Calculated properties

r²SCAN with HSE06 band edges gives the point defect C(O) in NASICON-type RbZr2P3O12 (site 36f at 0.05 0.21 0.2) (remark: further charges may be stable) a no. of unpaired electrons for defect charge +4 of 0.00, a no. of unpaired electrons for defect charge +2 of 0.00, a no. of unpaired electrons for defect charge 0 of 2, a no. of unpaired electrons for defect charge -1 of 1 and a no. of unpaired electrons for defect charge -2 of 0.00.